First-principles data

PET-OMAD-S (machine-learned potential) predicts that BiInNa₂I₆ in R3, #146 has a softest optical mode frequency at q = 0 (negative if unstable) of 25.57 1/cm. PBEsol gives CaTiPd$_{2}$ in #123 a softest optical mode frequency at q = 0 (negative if unstable) of 94.11 1/cm, a phonon contribution to the basal-plane electrical resistivity at room temperature of 18.30 μΩ·cm, a phonon-induced electrical resistivity in the c direction at room temperature of 39.78 μΩ·cm, an electron-phonon coupling parameter of 0.312 and a mean free path of electrons at room temperature of 6.048 nm. HSE06+D3(BJ) gives C4H9Cl2F3O3PTeSb in P21/c a softest optical mode frequency at q = 0 (negative if unstable) of 32.06 1/cm. LDA gives In2SnS in I-42d (+1.5% biaxial strain in the (001) plane) a softest optical mode frequency at q = 0 (negative if unstable) of 38.84 1/cm. PET-OMAD-S+D3(BJ) (machine-learned potential) predicts that CuInSnS$_{4}$ in #82 has a softest optical mode frequency at q = 0 (negative if unstable) of 76.47 1/cm. LDA predicts that ScZrGa$_{4}$ in #216 has a softest optical mode frequency at q = 0 (negative if unstable) of 61.85 1/cm. PET-OMat-S (machine-learned potential) predicts that Sc$_{3}$ZrCu$_{2}$ in #123 (+2.4% biaxial strain in the (001) plane, other dimensions held) has a softest optical mode frequency at q = 0 (negative if unstable) of 85.83 1/cm. r²SCAN predicts that PtPd2In in P4/mmm has a softest optical mode frequency at q = 0 (negative if unstable) of 107.7 1/cm. non-SCC DFTB (tight binding) gives gamma-Si$_{3}$N$_{4}$ a softest optical mode frequency at q = 0 (negative if unstable) of -491.0 1/cm. HISS gives GdScO$_{3}$ in #62 (-3% uniaxial strain along [001]) a softest optical mode frequency at q = 0 (negative if unstable) of 89.25 1/cm. PBEsol gives pyrite-type MgF$_{2}$ (at 8 GPa) a softest optical mode frequency at q = 0 (negative if unstable) of 109.4 1/cm, a mean κ$_{lat}$ (T = 300 K) of 12.15 W m⁻¹ K⁻¹ and an isotropic average of the lattice thermal conductivity tensor at room temperature in the absence of isotopic disorder of 12.27 W m⁻¹ K⁻¹. In the lab, MgF2 (P42/mnm) at ambient pressure shows a thermal conductivity of 14.7 W/(m K) (polycrystal, hot-pressed). r²SCAN gives 4H-SiC a softest optical mode frequency at q = 0 (negative if unstable) of 200.3 1/cm, a mean κ$_{lat}$ (T = 300 K) of 407.8 W m⁻¹ K⁻¹, a lattice contribution to the thermal conductivity normal to the c axis at room temperature of 438.0 W m⁻¹ K⁻¹, a c-axis lattice thermal conductivity at room temperature of 347.5 W m⁻¹ K⁻¹ and an isotropic average of the lattice thermal conductivity tensor at room temperature in the absence of isotopic disorder of 460.3 W m⁻¹ K⁻¹. As measured, SiC (P63mc) has a thermal conductivity of 5 W/(cm K) (4H), a thermal conductivity of 4.8 W/(cm K) (4H, single crystal, 5e+15 carriers per cm³, in the basal plane, 298 K, n-type, steady-state temperature difference) and a thermal conductivity of 345 W/(m K) (4H, single crystal, along c, 300 K, semi-insulating). r2SCAN+D3(BJ) predicts that HfZrS$_{2}$Se$_{2}$ in #8 (+3% uniaxial strain along [010]) has a softest optical mode frequency at q = 0 (negative if unstable) of 62.48 1/cm. r²SCAN predicts that ZrSnO$_{4}$ in #15 has a softest optical mode frequency at q = 0 (negative if unstable) of 135.4 1/cm, a mean κ$_{lat}$ (T = 300 K) of 6.714 W m⁻¹ K⁻¹ and an isotropic average of the lattice thermal conductivity tensor at room temperature in the absence of isotopic disorder of 6.767 W m⁻¹ K⁻¹. HSE06 gives LaYS$_{2}$ in #166 a softest optical mode frequency at q = 0 (negative if unstable) of 90.44 1/cm. EAM (force field) predicts that Fe$_{7}$Ni in #229 has a softest optical mode frequency at q = 0 (negative if unstable) of 106.3 1/cm.